Calculated properties

Compound, Symmetry, Theory, Modulus of rigidity [GPa], E [GPa]
Li₃YIn₄, No. 42, DFT (r2SCAN), 25, 63